{"formula": "C11H19Cl2FeN2PS", "sg": "P-1", "xc": "r²SCAN+rVV10", "local magnetic moment on Fe [μ_B]": 3.27, "local magnetic moment on S [μ_B]": 0.03}
{"formula": "Cu(NO3)2", "sg": "P-1", "xc": "r²SCAN+rVV10", "local magnetic moment on Cu [μ_B]": 0.67}
{"formula": "monoclinic Pu2Br8F", "sg": "C2/m", "xc": "r²SCAN+rVV10", "local magnetic moment on Pu [μ_B]": 3.68}
{"formula": "NaPbMnCl6", "sg": "C2", "xc": "r²SCAN+U+rVV10", "local magnetic moment on Mn [μ_B]": 3.82}
{"formula": "trigonal TlPbCeCl6", "sg": "P-31c", "xc": "r²SCAN+U", "local magnetic moment on Ce [μ_B]": 0.99}
{"formula": "cubic UHO", "sg": "F-43m", "xc": "r²SCAN", "local magnetic moment on U [μ_B]": 2.20, "local magnetic moment on H [μ_B]": 0.05}
{"formula": "hexagonal UPdSb", "sg": "P6_3/mmc", "xc": "r²SCAN", "local magnetic moment on U [μ_B]": 2.72, "local magnetic moment on Sb [μ_B]": -0.05}
{"formula": "cubic HfNbMnCo", "sg": "F-43m", "xc": "r²SCAN", "local magnetic moment on Hf [μ_B]": -0.07, "local magnetic moment on Mn [μ_B]": 0.06, "local magnetic moment on Co [μ_B]": 1.43}
{"formula": "monoclinic TlPb2NpBr8", "sg": "P2/m", "xc": "r²SCAN+U", "local magnetic moment on Np [μ_B]": 3.78}
{"formula": "monoclinic Li4Mn3Cr(PO4)4", "sg": "Pm", "xc": "r²SCAN+U", "local magnetic moment on Cr [μ_B]": -3.16}
{"formula": "CeGdSi2Br2", "sg": "P3m1", "xc": "r²SCAN+rVV10", "local magnetic moment on Ce [μ_B]": -0.99, "local magnetic moment on Gd [μ_B]": 7.04}
{"formula": "rhombohedral Na4ScPu3S8", "sg": "R-3m", "xc": "r²SCAN", "local magnetic moment on Sc [μ_B]": 0.04, "local magnetic moment on Pu [μ_B]": 4.72}
{"formula": "hexagonal Rb3GdSi2O7", "sg": "P6_3/mmc", "xc": "r²SCAN", "local magnetic moment on Gd [μ_B]": 6.87}
{"formula": "monoclinic Co2Ni8Zn", "sg": "C2/m", "xc": "r²SCAN", "local magnetic moment on Co [μ_B]": 2.03, "local magnetic moment on Zn [μ_B]": -0.04}
{"formula": "monoclinic Ag3MnCl7", "sg": "Cm", "xc": "r²SCAN+U+rVV10", "local magnetic moment on Mn [μ_B]": 3.85}
{"formula": "orthorhombic Fe3NiP2", "sg": "Pmc2_1", "xc": "r²SCAN", "local magnetic moment on Ni [μ_B]": 0.28}